Computed values

YFe2C2 (Fddd) was studied in r2SCAN, where its convex hull distance ΔE_hull equals 121 meV per atom, its energy of cohesion equals 5.86 eV per atom, its total density of states (TDOS) at EF equals 0.61 per eV per atom, its γ_band equals 7.15 mJ/(mol K²) and its density equals 6.75 g/cc.